DFT results

Formula & Symmetry & Theory & Result \\
\hline
In$_{3}$GaAs$_{4}$ & P$\bar{4}$3m, cubic & SevenNet-0 (machine-learned potential) & unit cell volume (8 atoms) 225.2 Å³ \\
MgAg$_{2}$TeSe$_{4}$ & Cmmm, orthorhombic & r²SCAN & volume of the unit cell 359.4 Å³; number of formula units Z 2 \\
Zr$_{4}$TiSiSb$_{2}$ & I4/mcm, tetragonal & r²SCAN & cell volume V 647.0 Å³; number of atoms in the cell 32 \\
Nb$_{4}$B$_{2}$SnSe & P$\bar{6}$m2, hexagonal & HSE06 & conventional cell volume 124.6 Å³; number of atoms in the cell 8 \\